crystal; symmetry; method; calculated band gap [eV]; experiment
C10H6Br2; Pnma; HSE06; 2.05; -
beryllium selenide; P42/mnm; B1WC; 3.72; BeSe (F-43m): band gap 4.2 eV
HgZn3S4; P-43m; evGW0@PBEsol; 2.20; -
Mg3CdZn2S6; Cm; GW (G0W0@r2SCAN); 4.05; -